Formula, Symmetry, Method, Remark, Total magnetic moment [μB per formula unit]
monoclinic LaAg₅In₂, "Cm, no. 8", r2SCAN meta-GGA, -, 0.00
cubic CrCo₃Te₄, "P4̄3m, no. 215", DFT-LDA, another spin order may be lower, 0.90
rhombohedral Li₄NCl, "R3̄m, no. 166", r2SCAN meta-GGA, -, 0.00
rhombohedral Ag₂NiPdF₆, "R3̄, no. 148", r2SCAN+U, -, 0.00
cubic Fe₃Si, "Pm3̄m, no. 221", GGA-PBEsol, -, 6.04
B2 NpSe, -, DFT-LDA, another spin order may be lower, 4.48
orthorhombic VCoSi, "Pnma, no. 62", GGA-PBE, -, 0.00
orthorhombic MnNbS₄, "Amm2, no. 38", GGA-PBE, -, 0.00
cubic ScZrRh₆Be, "F4̄3m, no. 216", r2SCAN meta-GGA, -, 0.00
monoclinic ScV₂O₆, "P2₁/c, no. 14", r2SCAN+U, the magnetic order is undecided, 1.00
tetragonal AlCo₆InN₂, "P4/mmm, no. 123", GGA-PBEsol, another spin order may be lower, 4.34
tetragonal MgMnNi₂N, "P4/mmm, no. 123", GGA-PBEsol, another spin order may be lower, 1.77
trigonal W₃VS₂Se₄Te₂, "P3m1, no. 156", r2SCAN+D3(BJ), another spin order may be lower, 0.96
orthorhombic TiVO₄, "Pmc2₁, no. 26", HSE06 hybrid DFT, other calculations of this phase find no net moment, 1.00
orthorhombic DyCd₃, "Cmcm, no. 63", r2SCAN meta-GGA, 4f moments left out, 0.00
GdI3O9, P21/c, LDA+U, -, 7.00
CuAu-ordered InGaSb₂, -, r2SCAN meta-GGA, -, 0.00
tetragonal ZnCN₂, "I4̄2d, no. 122", r2SCAN meta-GGA, -, 0.00
VS2, P63/mmc, HSE06+D3(BJ), other calculations of this phase find no net moment, 1.01
trigonal VAlNAs, "P3m1, no. 156", r2SCAN meta-GGA, another spin order may be lower, 2.10
Li2PtC2, P-3m1, HSE06 hybrid DFT, -, 0.00
tetragonal Sr₂VWO₆, "I4/m, no. 87", HSE06 hybrid DFT, -, 0.00
rhombohedral Sr₂AuTe, "R3̄m, no. 166", r2SCAN+rVV10, -, 0.00
triclinic BiVS₂, "P1̄, no. 2", r2SCAN meta-GGA, -, 0.00